DFT results

DFT-r2SCAN predicts that Co3Se4 (P2/m) has a mass density of 6.93 g/cm^3, a cohesion energy of 3.76 eV atom⁻¹ and a total density of states (TDOS) at EF of 0.135 per eV per atom. In the lab, Co3Se4 (bornhardtite, Fd-3m) shows a density of 6.166 g/cm³ (calculated from X-ray cell).

r2SCAN+rVV10 gives amorphous Zr₀.₆₃Al₀.₃₇O₁.₈₁₅ (remark: a learned potential made the glass) a ρ of 4.760 g/cm^3, an E-modulus of 128.607 GPa, an average cation coordination of 5.758, a mean nearest-neighbour bond distance of 2.033 Å and an energy of formation from the elements of -3.508 eV atom⁻¹.

DFT-r2SCAN predicts that monoclinic Ta₂N₃ (C2/m, no. 12) (spin polarization neglected) has a mass density of 11.28 g/cm^3, a cohesion energy of 7.23 eV atom⁻¹ and a total density of states (TDOS) at EF of 0.135 per eV per atom.

r2SCAN+rVV10 gives monoclinic K₃Au (C2/m, no. 12) a mass density of 2.82 g/cm^3, a formation energy ΔEcp relative to the most competing phases of 30 meV/atom, a cohesion energy of 1.76 eV atom⁻¹ and a total density of states (TDOS) at EF of 0.36 per eV per atom.

DFT-r2SCAN gives NiAl4Ge (P4/mmm) a mass density of 3.975 g/cm^3, a mean nearest-neighbour distance of 2.461 Å, a unit-cell parameter a of 4.040 Å, a lattice constant c of 6.122 Å and a mean Ge-site bond distance (CN = 8) of 2.657 Å.

r2SCAN+rVV10 gives monoclinic NaGe₃SbTe₅ (Cm, no. 8) a mass density of 5.80 g/cm^3, a formation energy ΔEcp relative to the most competing phases of 34 meV/atom and a cohesion energy of 3.09 eV atom⁻¹.

DFT-r2SCAN predicts that La23Pt7Cd4 (P63mc) has a mass density of 7.85 g/cm^3, a formation energy ΔEcp relative to the most competing phases of -4 meV/atom, a cohesion energy of 4.64 eV atom⁻¹ and a total density of states (TDOS) at EF of 0.92 per eV per atom.

r2SCAN+rVV10 gives orthorhombic TeSeO₄ (Pbam, no. 55) a mass density of 5.08 g/cm^3, a formation energy ΔEcp relative to the most competing phases of 26 meV/atom and a cohesion energy of 3.67 eV atom⁻¹. Experimentally, TeSeO4 (Cc) has a density of 4.927 g/cm³ (X-ray diffraction).

DFT-r2SCAN gives tetragonal Ti₂W₃Pt (P4/mmm, no. 123) a mass density of 14.84 g/cm^3, a formation energy ΔEcp relative to the most competing phases of 18 meV/atom, a cohesion energy of 6.89 eV atom⁻¹ and a total density of states (TDOS) at EF of 0.57 per eV per atom.

DFT-r2SCAN gives triclinic Sr₂AgF₇ (P-1, no. 2) a mass density of 4.82 g/cm^3, a formation energy ΔEcp relative to the most competing phases of 13 meV/atom and a cohesion energy of 4.28 eV atom⁻¹.

DFT-r2SCAN gives amorphous Mo66W34 (remark: a learned potential made the glass) a ρ of 12.86 g/cm^3, an average coordination number of 12.9, a mean nearest-neighbour bond distance of 2.886 Å and an energy of formation from the elements of 0.365 eV atom⁻¹.

r2SCAN+rVV10 gives monoclinic Cu₂HgGeSeS₃ (Cm, no. 8) a mass density of 5.86 g/cm^3, a formation energy ΔEcp relative to the most competing phases of 26 meV/atom and a cohesion energy of 3.47 eV atom⁻¹.

DFT-r2SCAN predicts that hexagonal TiNb₃S₆ (P6₃22, no. 182) has a mass density of 4.73 g/cm^3, a cohesion energy of 5.64 eV atom⁻¹ and a total density of states (TDOS) at EF of 0.033 per eV per atom.

r2SCAN+D4 gives 3R-NbS2 (R3m) a mass density of 4.36 g/cm^3 and a formation energy ΔEcp relative to the most competing phases of -2 meV/atom. As measured, it has a density of 4.4 g/cm³ (rhombohedral, 298 K).

DFT-r2SCAN gives tetragonal ZnGa₂SiAs₄ (I-42m, no. 121) a mass density of 5.00 g/cm^3, a formation energy ΔEcp relative to the most competing phases of 1 meV/atom and a cohesion energy of 3.28 eV atom⁻¹.

DFT-PBEsol gives orthorhombic Mo₂IrB₂ (Pnnm, no. 58) a mass density of 12.20 g/cm^3, a formation energy ΔEcp relative to the most competing phases of 41 meV/atom and a total density of states (TDOS) at EF of 0.49 per eV per atom.